Calculated properties

Calculations on La₂PdAu₃Sn₄ (P4̄m2) with r2SCAN meta-GGA yield a cell volume V of 240.8 Å³ and a number of formula units Z of 1.

With r2SCAN meta-GGA, we obtain for Tl₂Ga₃Al₃Te₁₀ (R32) a cell volume V (hexagonal axes) of 3646 Å³ and a number of atoms in the cell of 108.

Calculations on AcRuCoO6 (P-31m) with PET-OMat-S (machine-learned potential) yield a cell volume V of 243.3 Å³ and a number of formula units Z of 2.

Calculations on Sc2C (P-3m1) with DFT (PBE) yield a cell volume V of 54.36 Å³, a number of atoms in the cell of 3 and a volume per atom of 18.12 Å³.

With r2SCAN0, we obtain for Na2ZnGe2Se6 (I4/mcm) a cell volume V of 1162 Å³ and a number of formula units Z of 4.

Calculations on InGa3Sb4 (I-42m) with r2SCAN meta-GGA yield a cell volume V of 485.4 Å³ and a number of formula units Z of 2.

With r2SCAN meta-GGA, we obtain for Cs₂B₁₂H₁₂ (Fm3̄) a cell volume V (Z = 4) of 1431 Å³ and a volume per atom of 13.76 Å³.

With r2SCAN meta-GGA, we obtain for AlB2-type TiB2 (P6/mmm) a cell volume V (3 atoms) of 25.59 Å³.

With AM05, we obtain for SnGeSi₄ (Cm) a cell volume V (Z = 2) of 274.0 Å³.

With r2SCAN meta-GGA, we obtain for PdF3 (P42nm) a cell volume V (Z = 4) of 217.1 Å³.

Calculations on TaNi₂Si₂ (I4/mmm) with DFT (PBEsol) yield a cell volume V of 125.9 Å³ and a number of atoms in the cell of 10.

Calculations on Bi₄SeS₃Cl₄ (Pm) with r2SCAN+D3(BJ) yield a cell volume V (Z = 1) of 317.4 Å³ and a volume per atom of 26.45 Å³.

With EAM (force field), we obtain for Fe₄CuPd₂Ni (P4/mmm) a cell volume V (8 atoms) of 100.7 Å³.

Calculations on Li₂Ta₂SeS₃ (P3m1) with PET-OMat-S (machine-learned potential) yield a cell volume V (8 atoms) of 131.4 Å³ and a volume per atom of 16.42 Å³.

Calculations on cubic perovskite CsCdF₃ with r2SCAN meta-GGA yield a cell volume V of 88.90 Å³, a number of formula units Z of 1 and a volume per atom of 17.78 Å³.

With PET-MAD-S 1.6 (machine-learned potential), we obtain for Ti₃HfIn₂ (P4/mmm) a cell volume V of 117.0 Å³ and a number of formula units Z of 1.

With HSE06 hybrid DFT, we obtain for CuGaCl₄ (P4̄3n) a cell volume V of 1262 Å³ and a number of atoms in the cell of 36.

With DFT-LDA, we obtain for InScSe2 (I4/mcm) a cell volume V (Z = 4) of 399.8 Å³.

Calculations on Zn2SiO4 (Cmc21) with OFR2 yield a cell volume V (28 atoms) of 252.4 Å³ and a volume per atom of 9.013 Å³.

Calculations on Mg₂ZnO₃ (P3̄m1) with DFT (PBE) yield a cell volume V of 58.72 Å³, a number of atoms in the cell of 6 and a volume per atom of 9.787 Å³.

Calculations on CoNiGeSi (Pmn2₁) with MACE-MPA-0 (machine-learned potential) yield a cell volume V of 100.5 Å³ and a number of formula units Z of 2.

Calculations on MgGe2O5 (Cmcm) with rigid-ion Morse (force field) yield a cell volume V (Z = 4) of 344.5 Å³ and a volume per atom of 10.76 Å³.

Calculations on SnGeSi2 (I-42d) with r2SCAN meta-GGA yield a cell volume V of 385.6 Å³ and a number of atoms in the cell of 16.

With vdW-DF3-opt2, we obtain for Li₂PbGeTe₄ (I4̄2m) a cell volume V (Z = 2) of 471.2 Å³.